Calculated properties

orthorhombic antiperovskite Sr3SiO by r²SCAN+D4 -> unit cell volume 509.4 Å³, number of formula units Z 4
Cr2AgNa3O6 (P6_322) by PBE+U -> unit cell volume (24 atoms) 330.0 Å³
scandium sesquitelluride (P-3m1) by PET-MAD-S 1.6+D3(BJ) (machine-learned potential) -> unit cell volume 150.9 Å³, number of formula units Z 1
Pb (P63/mmc) by r2SCAN -> unit cell volume 124.6 Å³, number of atoms in the cell 4